DFT results

| compound | symmetry | system | functional | remark | result |
|---|---|---|---|---|---|
| double perovskite WCa$_{3}$O$_{6}$ | - | gadolinium on the calcium site (Gd$_{\mathrm{Ca}}$), site 4e at 0.23 0.06 0.74 | HSE06 | further charges may be stable | emission linewidth at 300 K for hole capture by the 0 charge state 0.73 eV |
| CrLiH$_{4}$ | I4$_{1}$/amd | - | r2SCAN + spin-orbit coupling | - | spin-only saturation magnetization μ₀M_s 0.83 T |
| Sn$_{2}$Ge$_{9}$Si | P3m1 | gallium on the germanium site (Ga$_{\mathrm{Ge}}$) (site 7 of 9), 1 in 36 | r²SCAN | doubtful | total spin magnetic moment of the cell 0.389 Bohr magnetons; highest spin magnetic moment among all atomic sites 0.019 Bohr magnetons |
| NiIrZr$_{2}$Ge$_{4}$ | Pm | - | PBEsol | - | lattice constant a 5.698 Å; b-axis length 3.757 Å; unit cell dimension c 6.308 Å; crystallographic density D$_{x}$ 8.902 g/cm³; mean nearest-neighbour distance 2.500 Å; average bond length from Ir to its 6 closest atoms 2.491 Å |
| Rh$_{2}$Sc$_{2}$O$_{7}$ | Fd-3m | - | r²SCAN | - | CIE L* 53; CIELAB red-green coordinate a* -1; color parameter b* -6; CIELAB chroma 6 |
| C16H15CdClN2O2S | No. 2 | - | r2SCAN+rVV10 | - | Bader partial charge averaged over Cl sites -0.67 e |
| Hg$_{2}$Zn$_{2}$O$_{2}$(SeO$_{4}$)$_{2}$·H$_{2}$O | Pbcm | - | r²SCAN | - | H NQCC (absolute value) 0.205 MHz; H NQR frequency ν$_{NQR}$ (highest line) 0.159 MHz; electric field gradient (EFG) V$_{zz}$ at selenium nuclei -2.61 ×10²¹ V/m²; EFG asymmetry (Se) 0.67 |
| Pa$_{2}$LiNa$_{3}$S$_{6}$ | C2/m | - | r²SCAN | - | net spin moment 0.00 μB per atom |
| Ba2HfS2Se2 | I4/mmm | - | r²SCAN | - | E$_{f}$ -2.22 eV per atom |
| Hf$_{5}$ScN$_{6}$ | C2/m | - | r²SCAN | without LO-TO splitting | highest optical phonon frequency at Γ 533 cm⁻¹ |
| VNbCa$_{2}$O$_{6}$ | P2$_{1}$/c | - | r2SCAN+U | - | Nb NQCC (absolute value) 35.0 MHz; Nb NQR frequency ν$_{NQR}$ (highest line) 5.65 MHz; electric field gradient (EFG) V$_{zz}$ at vanadium nuclei -8.59 ×10²¹ V/m²; EFG asymmetry (V) 0.16; V NQCC (absolute value) 10.8 MHz; V NQR frequency ν$_{NQR}$ (highest line) 2.31 MHz |
| CuPd$_{8}$Y$_{3}$ | R3m | - | r²SCAN | - | wavelength of the reflectance dip 700 nm; reflectance at the dip 51 % |
| Ba$_{2}$KO$_{6}$I | R-3 | - | PBEsol | - | elastic constant C$_{11}$ 101.5 GPa; elastic constant C$_{12}$ 55.26 GPa; elastic constant C$_{13}$ 48.18 GPa; elastic constant C$_{33}$ 114.5 GPa; elastic constant C$_{44}$ 17.51 GPa |
| In$_{4}$NAs$_{2}$Sb | I-42m | at 0.5 GPa | PET-OMAD-S+D3(BJ) (machine-learned potential) | - | lowest optical-branch frequency at the BZ center (negative for an imaginary mode) 46.38 cm⁻¹ |
| Si$_{8}$BC$_{8}$P | P3m1 | - | GW (G0W0 from r2SCAN) | - | calculated band-gap energy 1.83 eV |
| SnU$_{2}$Cs$_{2}$Te$_{6}$ | C2/m | - | r2SCAN+rVV10 | - | energy above the convex hull 20 meV per atom; crystal binding energy relative to isolated atoms 3.92 eV per atom; crystallographic density D$_{x}$ 5.73 g/cm³ |
| In$_{2}$Cu$_{2}$Mg | Pmmn | - | r²SCAN | - | real part of the relative permittivity at 633 nm -5.4; imaginary part of the dielectric function at 633 nm 21 |
| SnPb$_{2}$MgSe$_{4}$ | C2/m | - | HSE06 | - | smallest first-neighbour distance of lead 2.959 Å; distance from Pb to its farthest first-shell neighbor 3.221 Å |
| TaLaB$_{4}$ | P6/mmm | - | r²SCAN | - | density of states at the Fermi level with spin-orbit coupling 0.15 per eV per atom; cohesive energy with SOC 6.65 eV per atom |
| R-3m GeSb$_{2}$Te$_{4}$(0001)/P6$_{3}$/mmc MoS$_{2}$(0001) junction | - | - | r2SCAN+rVV10 | - | work of separation 0.285 J/m^2; closest atomic contact across the interface 3.56 Å; interface dipole barrier -0.151 eV |
| Pd(BF4)2 | C2/m | - | HSE06 | - | calculated min. direct gap 4.23 eV |
| C$_{20}$H$_{13}$ClN$_{2}$O$_{3}$S | P-1 | - | r2SCAN+rVV10 | - | energy above the convex hull 346 meV per atom; crystal binding energy relative to isolated atoms 5.22 eV per atom; crystallographic density D$_{x}$ 1.58 g/cm³ |
| D019 GaFe$_{3}$ | - | +1.6% biaxial strain in the (10-10) plane | PBEsol | - | lowest optical-branch frequency at the BZ center (negative for an imaginary mode) 133.1 cm⁻¹ |
| NiPt2F11 | Ibam | - | r2SCAN+U+rVV10 | - | plasma frequency 0.68 eV; Fermi velocity v$_{F}$ (rms) 0.56 ×10⁵ m/s; ρλ 66.5 ×10⁻¹⁶ Ω m²; lowest plasma frequency ω$_{p}$ 0.53 eV; largest intraband plasma frequency 0.77 eV; resistivity × MFP along the best axis 54.1 ×10⁻¹⁶ Ω m² |
| AlNiY$_{2}$O$_{6}$ | P2$_{1}$/c | - | r2SCAN+U | - | m$_{h}$* along b 1.5 m₀; m$_{h}$* (5° from c*) 6.7 m₀; hole effective mass at 5° from the a axis 18 m₀ |
| ReTa$_{8}$ | I4/mmm | - | SevenNet-l3i5 (machine-learned potential) | without LO-TO splitting | highest optical phonon frequency at Γ 156 cm⁻¹ |
| K$_{2}$Se$_{2}$ | P-62m | - | r2SCAN+rVV10 | - | bulk modulus divided by modulus of rigidity 1.96; speed of longitudinal sound waves 3.34 km/s; v$_{t}$ 1.84 km/s; mean sound speed 2.05 km/s; Θ$_{D}$ 188 K; κ$_{min}$ 0.37 W m⁻¹ K⁻¹ |
| AgCsO | I4/mmm | strontium on the silver site (Sr$_{\mathrm{Ag}}$) | HSE06 | - | (1+/0) thermodynamic transition level above the valence band edge 2.33 eV; (1+/0) thermodynamic transition level below the conduction band edge 0.42 eV |
| Ag2Zn7Ga2 | C2/m | - | r²SCAN | - | plasma frequency 6.91 eV; Fermi velocity v$_{F}$ (rms) 10.8 ×10⁵ m/s; ρλ 11.9 ×10⁻¹⁶ Ω m²; lowest plasma frequency ω$_{p}$ 6.26 eV; largest intraband plasma frequency 8.02 eV; resistivity × MFP along the best axis 9.08 ×10⁻¹⁶ Ω m² |
| TmRh3C | Pm-3m | (100) facet, TmRh termination above Rh2C | r²SCAN | - | workfunction 3.74 eV |
| Cu2Au | Cmcm | - | r²SCAN | - | density of states at the Fermi level with spin-orbit coupling 0.30 per eV per atom |
| AuPO$_{4}$ | C2/c | at 600 K | r²SCAN | - | frequency below which phonons contribute 50% of κ$_{L}$ in 100 nm grains 62 cm⁻¹; frequency below which phonons contribute 90% of κ$_{L}$ in 100 nm grains 186 cm⁻¹ |